Computed values

Crystal; Symmetry; Theory; Smallest direct gap from eigenvalue self-consistent GW0 [eV]
tetragonal CaAg2O4; I41/a; evGW0 from r²SCAN; 2.72